C19H24N4O3 (P1); r2SCAN+rVV10; average C Bader charge 0.37 e; average H Bader charge 0.08 e; average O Bader charge -1.23 e; average N Bader charge -1.30 e
SrAuAl3 (I4mm); r2SCAN; average Sr Bader charge 1.36 e; average Au Bader charge -2.77 e; average Al Bader charge 0.47 e
Zr3TeCl7 (P3m1, trigonal); r2SCAN+rVV10; average Zr Bader charge 1.91 e; average Te Bader charge -0.84 e; average Cl Bader charge -0.70 e
ordered ZnBr0.5Cl1.5 (Pmm2, orthorhombic); r2SCAN+rVV10; average Zn Bader charge 1.14 e; average Br Bader charge -0.50 e; average Cl Bader charge -0.59 e
MnMg2SrSe4 (Cmcm, orthorhombic); r2SCAN; average Sr Bader charge 1.52 e; average Mg Bader charge 1.69 e; average Mn Bader charge 1.04 e; average Se Bader charge -1.49 e
VAg3S4 (P-43m, cubic); r2SCAN+rVV10; average Ag Bader charge 0.44 e; average V Bader charge 1.55 e; average S Bader charge -0.71 e
Fe6NiPt5 (Immm); r2SCAN; average Fe Bader charge 0.71 e; average Ni Bader charge -0.03 e; average Pt Bader charge -0.84 e
PtCuAsSe2 (Cmc2_1, orthorhombic); r2SCAN; average Cu Bader charge 0.43 e; average Pt Bader charge -0.09 e; average As Bader charge 0.40 e; average Se Bader charge -0.37 e
RhRu3 (Pmmn, orthorhombic); r2SCAN; average Ru Bader charge 0.07 e; average Rh Bader charge -0.21 e
Ti4Ru3Pd (Pmmm); r2SCAN; average Ti Bader charge 1.43 e; average Ru Bader charge -1.46 e; average Pd Bader charge -1.34 e
WRu2Be (Fm-3m); r2SCAN; average W Bader charge 0.85 e; average Ru Bader charge -1.16 e; average Be Bader charge 1.47 e
TaTlOBr4 (C2, monoclinic); r2SCAN+rVV10; average Tl Bader charge 0.71 e; average Ta Bader charge 2.60 e; average O Bader charge -1.17 e; average Br Bader charge -0.53 e